Q: What does GFN1-xTB (tight binding) give for AlGa3N4 in Amm2, orthorhombic?
A: The unit cell volume is 204.2 Å³ and the number of formula units Z is 2.

Task: estimate the DFT-PBEsol result for PtRb2C2 in P-3m1, trigonal.
Answer: unit cell volume (Z = 1) 128.6 Å³ and volume per atom 25.73 Å³

Q: What does DFT-HSE06 give for Bi2Ca2SrBaS in Fmm2, orthorhombic?
A: The unit cell volume (Z = 4) is 987.1 Å³ and the volume per atom is 35.25 Å³.

Task: estimate the DFT-r2SCAN result for CdLiKS2 in I-4m2, tetragonal.
Answer: unit cell volume 233.7 Å³ and number of atoms in the cell 10

Task: estimate the DFT (LDA) result for GaB5N4P2 in P3m1, trigonal.
Answer: unit cell volume (12 atoms) 125.4 Å³

Q: What does MACE-MPA-0+D3(BJ) (machine-learned potential) give for In5GaAs4Sb2 in C222?
A: The unit cell volume (24 atoms) is 711.9 Å³.

Task: estimate the DFT-PBEsol result for BiIn2LaTe4 in P2/m, monoclinic.
Answer: unit cell volume 271.2 Å³ and number of formula units Z 1

Task: estimate the SevenNet-0 (machine-learned potential) result for Al9ZnMnV in P-6m2, hexagonal.
Answer: unit cell volume 186.2 Å³ and number of atoms in the cell 12